When substitutional P on Ge or Si sites at the Si0.5Ge0.5/Si(001) interface (impurity sheet density 1.69×10¹⁴ cm⁻²) is calculated with r2SCAN meta-GGA (remark: the alloy is an ordered stand-in), the site energy w.r.t. the main interface site (substitutional, bulk-like Si) is 0.00 eV, the E(Si site, 6th atomic layer of Si) − E(main interface site) is 0.00 eV, the substitutional impurity energy in the third atomic plane of silicon, referenced to the principal interface site is 0.00 eV, the energy change on moving the impurity from the main interface site to a substitutional site in the second atomic layer of Si is 0.02 eV, the energy change on moving the impurity from the main interface site to a substitutional site in the first silicon atomic layer is 0.06 eV and the ΔE vs. main interface site (Ge site, Si0.5Ge0.5 atomic layer 1) is 0.07 eV.

We ran r2SCAN meta-GGA on hydrogen at an interfacial interstitial position in the WSi2(110)/Si(001) contact (impurity sheet density 1.12×10¹⁴ cm⁻²) (remark: an idealized interface; this method failed its lab check) and found that its interstitial energy in the silicon interior with respect to the main interface site is 1.93 eV, its energy change on moving from the main interface site to an interstitial site in the interface is 0.00 eV and its interstitial energy in the WSi2 interior with respect to the main interface site is 1.62 eV.

We ran HSE06 hybrid DFT on In in place of Ge or Si at the interface of Ge on Si0.25Ge0.75(001) (1.59×10¹⁴ per cm²) (remark: the alloy is an ordered stand-in) and found that its relative energy (Si site in bulk-like Si0.25Ge0.75 vs. main interface site) is 0.11 eV, its energy change on moving the impurity from the main interface site to a substitutional site in the first germanium atomic layer is 0.02 eV, its energy change on moving the impurity from the main interface site to a substitutional site in the second atomic layer of Ge is 0.00 eV and its site energy w.r.t. the main interface site (substitutional, bulk-like Ge) is -0.02 eV.

We ran r2SCAN meta-GGA on cadmium substituted for aluminum or gallium at the interface between Al0.25Ga0.75N and the GaN(0001) substrate (impurity sheet density 2.85×10¹⁴ cm⁻²) and found that its relative energy (Ga site in bulk-like GaN vs. main interface site) is 0.02 eV, its relative energy for Ga-site substitution in the 5th GaN atomic layer (main interface site taken as zero) is 0.02 eV, its energy relative to the main interface site (Ga site, third atomic layer of GaN) is 0.02 eV, its ΔE vs. main interface site (Ga site, GaN atomic layer 1) is 0.00 eV, its energy difference ΔE (Ga site in the 2nd Al0.25Ga0.75N atomic plane minus main interfacial site) is 0.01 eV and its relative energy (Al site in bulk-like Al0.25Ga0.75N vs. main interface site) is 0.14 eV.